* AlLiSi [F-43m, No. 216]: r2SCAN meta-GGA depth of absorption at 30.4 nm by TDDFT 485.7 nm, depth of absorption at 58.4 nm by TDDFT 144.9 nm, reflectance at 30.4 nm by TDDFT 0.08 %, reflectance at 58.4 nm by TDDFT 2.4 %, depth of absorption at 30.4 nm over that at 58.4 nm 3.4
* InSiSe3 [P-31m], As on Se's site, in the growth that favours it most: r²SCAN+rVV10 with HSE06 band edges formation energy with Fermi level at valence band top (charge +3) -0.79 eV, formation energy with Fermi level at valence band top (charge +2) -0.02 eV, formation energy with Fermi level at valence band top (charge +1) 0.40 eV, formation energy with Fermi level at valence band top (charge 0) 1.13 eV, formation energy with Fermi level at valence band top (charge -1) 1.94 eV
* a-Te63Si32Se5: r²SCAN+rVV10 (remark: a learned potential made the glass) density 4.33 g/cm³
* CoNi2Se4 [C2/m], +1% biaxial strain in the (010) plane, other dimensions held: DFT (PBEsol) computed band gap 0.0 eV
* TaHfSe4 [C2/m, No. 12]: rev-vdW-DF2 energy of formation -1.0 eV per atom
* HgInPSe [R3m]: HSE06 hybrid DFT computed least direct gap 0.64 eV, computed band gap with spin-orbit coupling 0.54 eV, computed least direct gap with spin-orbit coupling 0.54 eV
* Li6PO5F [F-43m, No. 216]: r2SCAN meta-GGA volume 10 Å³ per atom
* AlLaSr2O5 [C2, No. 5]: r²SCAN0 net moment 0.0 μB per atom
* PuLaO5 [C2/c, No. 15]: r²SCAN+U energy above hull 98 meV/atom, density 6.53 g/cm³
* AlAg3 [R-3m, No. 166]: HSE12s (remark: doubtful) density of states within about 0.2 eV of the Fermi level 0.252 states/eV per atom, mean Fermi velocity 10.08 10⁵ m/s
* ordered AuGa0.5Al0.5O2 [P-6m2, No. 187]: vdW-DF-cx energy of formation -1.7 eV per atom
* PtCo [Cm, No. 8]: r2SCAN meta-GGA mean Bader charge (Co) 0.50 e, mean Bader charge (Pt) -0.50 e
* SnY5Se5 [C2/m, No. 12]: r²SCAN+rVV10 width of hyperbolic range 0.00 eV, mean interband ε2 from 800 to 2500 nm 3.0
* NbCs5O4F2 [Amm2, No. 38]: HSE06 hybrid DFT computed least direct gap 5.20 eV, computed band gap with spin-orbit coupling 5.20 eV
* Tl3NaRb2Cl6 [C2/m, No. 12]: r²SCAN+rVV10 nearest neighbours (Na–Cl) 2.83 Å, nearest neighbours (Tl–Cl) 3.10 Å, nearest neighbours (Rb–Cl) 3.20 Å
* bixbyite In2O3 [Ia-3], vacancy of In next to a vacancy of O: HSE06 hybrid DFT (remark: shallow levels aren't counted) lowest stable charge -1 e
* GaAuPd2 [Fmmm, No. 69]: r2SCAN meta-GGA electrons per atom (filled shells, Pd 4d) 9.3, band centre from the Fermi level (filled shells, Pd 4d) -2.91 eV, electrons per atom (filled shells, Au 5d) 9.6, band centre from the Fermi level (filled shells, Au 5d) -4.81 eV, electrons per atom (filled shells, Ga 4s) 1.3, band centre from the Fermi level (filled shells, Ga 4s) -6.66 eV
* dinickel boride [I4/mcm, No. 140], (332) surface plane, no spin: r2SCAN meta-GGA surface energy 2.5 J/m²
* BiAuSr2 [Fm-3m, No. 225]: r2SCAN meta-GGA bulk modulus 39 GPa
* C4H6AgF6N2Sb [P21/c]: r²SCAN+rVV10 field gradient Vzz (Ag) -21.3 ×10²¹ V/m², field gradient's asymmetry (Ag) 0.22, field gradient Vzz (Sb) -1.88 ×10²¹ V/m², field gradient's asymmetry (Sb) 0.16, quadrupole coupling size (Sb) 24.7 MHz, highest NQR line (Sb) 7.38 MHz
* tetradymite-type Bi2TeSe2, (01-111) surface plane, Se termination above Bi and Te: r²SCAN+rVV10 outer atoms move out from slab middle (Se) -0.11 Å
* ordered AgGa0.5Al0.5S2 [I-4, No. 82], substitutional magnesium on the gallium site: r²SCAN with HSE06 band edges (remark: further charges may be stable) unpaired electrons (charge 0) 1, unpaired electrons (charge -1) 0.00
* TaLiN2 [I-42d, No. 122]: DFT (PBEsol) lowest optical phonon at the zone centre (negative if imaginary) 173.4 cm⁻¹, mean electronic relative permittivity 6.327, mean lattice thermal conductivity at 300 K 13.20 W/(m K), lattice thermal conductivity across the c axis at 300 K 10.35 W/(m K), lattice thermal conductivity along the c axis at 300 K 18.90 W/(m K), mean lattice thermal conductivity at 300 K with a single isotope of each element 13.24 W/(m K)
* scheelite-type zirconium germanate, -1.5% biaxial strain in the (001) plane, other dimensions held: r2SCAN meta-GGA energy relative to the unstrained cell 9.744 meV/atom, mean in-plane stress, positive in tension -9.592 GPa